First-principles data

formula & symmetry & theory & result \\
\hline
La3Pt2Ag2Ge4 & #71 & r2SCAN & reflectivity at 450 nm 43 %; reflectivity at 550 nm 41 %; reflectivity at 633 nm 44 %; reflectivity at 650 nm 44 % \\
Ca3Ni6Cu2Al & #166 & r2SCAN & electronic density of states at the Fermi level N(EF) 0.55 per eV per atom \\
Sr2MgPd4Zn3 & #115 & r2SCAN & Sr-4d N(EF) per eV per Sr atom 0.44; Pd-4d N(EF) per eV per Pd atom 0.11; Zn-3d N(EF) per eV per Zn atom 0.007 \\
Y4Ta2Ga3C3 & #15 & r2SCAN & electronic density of states at the Fermi level N(EF) 0.28 per eV per atom \\
NaMg2MnBr8 & P2/m & HSE06 & computed electronic band gap 1.1 eV \\
NbVCo6 & #160 & r2SCAN & V/N 11 Å^3/atom \\
Li2AcPuF8 & #82 & r2SCAN+U & ΔE_hull 64 meV atom⁻¹; ρ 6.31 g/cm³ \\
SiOF2 & #4 & r2SCAN+rVV10 & V/N 13 Å^3/atom \\